{"compound": "FeBiSe", "space_group": "#61", "method": "DFT-r2SCAN", "electrons per atom (filled shells, Fe 3d)": 6.6, "band centre from the Fermi level (filled shells, Fe 3d) [eV]": -3.09, "electrons per atom (filled shells, Bi 6s)": 1.9, "band centre from the Fermi level (filled shells, Bi 6s) [eV]": -11.17, "electrons per atom (filled shells, Bi 6p)": 3.2, "band centre from the Fermi level (filled shells, Bi 6p) [eV]": -3.21}
{"compound": "SnMgGeO5", "space_group": "#15", "method": "DFT-r2SCAN", "electrons per atom (filled shells, Ge 4p)": 1.0, "band centre from the valence band top (filled shells, Ge 4p) [eV]": -4.28, "electrons per atom (filled shells, O 2p)": 5.1, "band centre from the valence band top (filled shells, O 2p) [eV]": -2.52}
{"compound": "BiSn2As", "space_group": "#166", "method": "r2SCAN+rVV10", "electrons per atom (filled shells, Sn 5s)": 1.6, "band centre from the Fermi level (filled shells, Sn 5s) [eV]": -6.79, "electrons per atom (filled shells, Sn 5p)": 2.2, "electrons per atom (filled shells, Bi 6s)": 1.8, "band centre from the Fermi level (filled shells, Bi 6s) [eV]": -10.85, "electrons per atom (filled shells, Bi 6p)": 3.2}
{"compound": "GaPtSm", "space_group": "#62", "method": "DFT-r2SCAN", "electrons per atom (filled shells, Sm 5d)": 2.1, "band centre from the Fermi level (filled shells, Sm 5d) [eV]": -2.76, "electrons per atom (filled shells, Pt 5d)": 8.9, "band centre from the Fermi level (filled shells, Pt 5d) [eV]": -3.61, "electrons per atom (filled shells, Ga 4s)": 1.2, "band centre from the Fermi level (filled shells, Ga 4s) [eV]": -6.70}
{"compound": "Na2CeYS4", "space_group": "P2/m", "method": "DFT-r2SCAN", "electrons per atom (filled shells, Ce 5d)": 1.8, "electrons per atom (filled shells, Ce 4f)": 1.2, "band centre from the valence band top (filled shells, Ce 4f) [eV]": -0.36, "electrons per atom (filled shells, Y 4d)": 1.7, "electrons per atom (filled shells, S 3p)": 4.9, "band centre from the valence band top (filled shells, S 3p) [eV]": -3.33}
{"compound": "ZnPdLa6", "space_group": "#139", "method": "DFT-r2SCAN", "electrons per atom (filled shells, La 5d)": 2.3, "band centre from the Fermi level (filled shells, La 5d) [eV]": -1.14, "electrons per atom (filled shells, La 4f)": 0.1, "band centre from the Fermi level (filled shells, La 4f) [eV]": -0.89, "electrons per atom (filled shells, Pd 4d)": 9.2, "band centre from the Fermi level (filled shells, Pd 4d) [eV]": -3.06}
{"compound": "HfZn2Ga2", "space_group": "Cmcm", "method": "DFT-r2SCAN", "electrons per atom (filled shells, Ga 4p)": 2.3, "band centre from the Fermi level (filled shells, Ga 4p) [eV]": -3.44}
{"compound": "Rh3Ni3Fe2", "space_group": "#47", "method": "DFT-r2SCAN", "electrons per atom (filled shells, Fe 3d)": 6.5, "band centre from the Fermi level (filled shells, Fe 3d) [eV]": -3.44, "electrons per atom (filled shells, Ni 3d)": 8.8, "band centre from the Fermi level (filled shells, Ni 3d) [eV]": -2.05, "electrons per atom (filled shells, Rh 4d)": 8.4, "band centre from the Fermi level (filled shells, Rh 4d) [eV]": -2.82}
{"compound": "Mo6TbS8", "space_group": "#148", "method": "DFT-r2SCAN", "electrons per atom (filled shells, Tb 5d)": 1.7, "electrons per atom (filled shells, Mo 4d)": 5.2, "band centre from the Fermi level (filled shells, Mo 4d) [eV]": -2.64, "electrons per atom (filled shells, S 3p)": 4.5, "band centre from the Fermi level (filled shells, S 3p) [eV]": -3.95}
{"compound": "GaIr4Sc2Si3", "space_group": "#115", "method": "DFT-r2SCAN", "electrons per atom (filled shells, Ga 4p)": 2.3, "band centre from the Fermi level (filled shells, Ga 4p) [eV]": -4.30, "electrons per atom (filled shells, Si 3p)": 2.8, "band centre from the Fermi level (filled shells, Si 3p) [eV]": -4.47}
{"compound": "Ag2RhLa6C", "space_group": "#14", "method": "DFT-r2SCAN", "electrons per atom (filled shells, La 5d)": 2.1, "band centre from the Fermi level (filled shells, La 5d) [eV]": -1.63, "electrons per atom (filled shells, La 4f)": 0.2, "band centre from the Fermi level (filled shells, La 4f) [eV]": -1.60, "electrons per atom (filled shells, Rh 4d)": 8.3, "band centre from the Fermi level (filled shells, Rh 4d) [eV]": -2.83}
{"compound": "LaZn4Ga3", "space_group": "P4/mmm", "method": "DFT-r2SCAN", "electrons per atom (filled shells, Ga 4s)": 1.4, "band centre from the Fermi level (filled shells, Ga 4s) [eV]": -6.73, "electrons per atom (filled shells, Ga 4p)": 3.0, "band centre from the Fermi level (filled shells, Ga 4p) [eV]": -2.78}
{"compound": "Hf2N", "space_group": "#141", "method": "DFT-r2SCAN", "electrons per atom (filled shells, Hf 5d)": 2.8, "band centre from the Fermi level (filled shells, Hf 5d) [eV]": -2.56, "electrons per atom (filled shells, N 2p)": 4.1, "band centre from the Fermi level (filled shells, N 2p) [eV]": -5.52}
{"compound": "V3CrO9", "space_group": "#15", "method": "r2SCAN+U", "electrons per atom (filled shells, Cr 3d)": 4.0, "band centre from the valence band top (filled shells, Cr 3d) [eV]": -2.19, "electrons per atom (filled shells, V 3d)": 2.9, "band centre from the valence band top (filled shells, V 3d) [eV]": -4.06, "electrons per atom (filled shells, O 2p)": 4.8, "band centre from the valence band top (filled shells, O 2p) [eV]": -3.08}
{"compound": "Y4Ba3Te8", "space_group": "#12", "method": "r2SCAN+rVV10", "electrons per atom (filled shells, Ba 5p)": 6.0, "band centre from the Fermi level (filled shells, Ba 5p) [eV]": -14.23, "electrons per atom (filled shells, Y 4d)": 1.9, "electrons per atom (filled shells, Te 5s)": 1.8, "band centre from the Fermi level (filled shells, Te 5s) [eV]": -11.79, "electrons per atom (filled shells, Te 5p)": 4.9}
{"compound": "NaTiSnP3O12", "space_group": "#161", "method": "DFT-r2SCAN", "electrons per atom (filled shells, Ti 3d)": 1.9, "band centre from the valence band top (filled shells, Ti 3d) [eV]": -3.99, "electrons per atom (filled shells, Sn 5s)": 0.5, "band centre from the valence band top (filled shells, Sn 5s) [eV]": -8.77, "electrons per atom (filled shells, Sn 5p)": 0.9, "band centre from the valence band top (filled shells, Sn 5p) [eV]": -6.07}
{"compound": "AlZn5Hf6", "space_group": "#71", "method": "DFT-r2SCAN", "electrons per atom (filled shells, Hf 5d)": 3.5, "band centre from the Fermi level (filled shells, Hf 5d) [eV]": -2.27, "electrons per atom (filled shells, Zn 3d)": 9.9, "band centre from the Fermi level (filled shells, Zn 3d) [eV]": -7.69, "electrons per atom (filled shells, Al 3p)": 2.7, "band centre from the Fermi level (filled shells, Al 3p) [eV]": -3.08}
{"compound": "Ga2CuPd6", "space_group": "#136", "method": "DFT-r2SCAN", "electrons per atom (filled shells, Pd 4d)": 9.4, "band centre from the Fermi level (filled shells, Pd 4d) [eV]": -2.90, "electrons per atom (filled shells, Cu 3d)": 9.7, "band centre from the Fermi level (filled shells, Cu 3d) [eV]": -2.42, "electrons per atom (filled shells, Ga 4s)": 1.2, "band centre from the Fermi level (filled shells, Ga 4s) [eV]": -7.12}
{"compound": "Nb4PdS8", "space_group": "#194", "method": "DFT-r2SCAN", "electrons per atom (filled shells, Pd 4d)": 8.9, "band centre from the Fermi level (filled shells, Pd 4d) [eV]": -3.36, "electrons per atom (filled shells, Nb 4d)": 4.1, "electrons per atom (filled shells, S 3p)": 4.4, "band centre from the Fermi level (filled shells, S 3p) [eV]": -3.76}
{"compound": "PaHg2Tl3Se6", "space_group": "#12", "method": "r2SCAN+rVV10", "electrons per atom (filled shells, Pa 5f)": 1.7, "band centre from the valence band top (filled shells, Pa 5f) [eV]": -1.10, "electrons per atom (filled shells, Se 4p)": 4.5, "band centre from the valence band top (filled shells, Se 4p) [eV]": -2.08}
{"compound": "TiBa4Sb4", "space_group": "#137", "method": "r2SCAN+rVV10", "electrons per atom (filled shells, Ba 5p)": 6.0, "band centre from the valence band top (filled shells, Ba 5p) [eV]": -13.42, "electrons per atom (filled shells, Ti 3d)": 2.8, "band centre from the valence band top (filled shells, Ti 3d) [eV]": -1.35, "electrons per atom (filled shells, Sb 5s)": 1.8, "band centre from the valence band top (filled shells, Sb 5s) [eV]": -8.10}
{"compound": "Rb2BaPt2(CN)8", "space_group": "P4/mmm", "method": "DFT-r2SCAN", "electrons per atom (filled shells, Rb 4p)": 6.0, "band centre from the valence band top (filled shells, Rb 4p) [eV]": -9.85, "electrons per atom (filled shells, Ba 5p)": 6.0, "band centre from the valence band top (filled shells, Ba 5p) [eV]": -11.16, "electrons per atom (filled shells, Pt 5d)": 8.6, "band centre from the valence band top (filled shells, Pt 5d) [eV]": -3.07}
{"compound": "Zn2Rb3CsH8", "space_group": "#164", "method": "DFT-r2SCAN", "electrons per atom (filled shells, H 1s)": 1.6, "band centre from the valence band top (filled shells, H 1s) [eV]": -1.21}
{"compound": "ScWN3", "space_group": "R3c", "method": "DFT-r2SCAN", "electrons per atom (filled shells, Sc 3d)": 1.3, "band centre from the valence band top (filled shells, Sc 3d) [eV]": -2.57, "electrons per atom (filled shells, W 5d)": 3.4, "band centre from the valence band top (filled shells, W 5d) [eV]": -3.80, "electrons per atom (filled shells, N 2p)": 4.1, "band centre from the valence band top (filled shells, N 2p) [eV]": -2.44}